At the r2SCAN+U level, Cr1 O6 Pt1 Sb1 [P4<sub>2</sub>nm] shows a unit cell volume of 195.1 Å³ and a number of atoms in the cell of 18.
At the r2SCAN meta-GGA level, Ni3 P4 Ru3 Sc1 [P-6m2] shows a volume of the unit cell of 141.3 Å³, a number of formula units Z of 1 and a volume per atom of 12.85 Å³.